Q: What does hybrid DFT (HSE06) give for interstitial Mg in amorphous HfO2 (mean over sites) (remark: this method missed its lab check; a learned potential made the glass; only 1 of 6 sites gave a value)?
A: The vertical level above valence band (charge 0 to +1) is 3.06 eV and the vertical level below conduction band (charge 0 to +1) is 2.55 eV.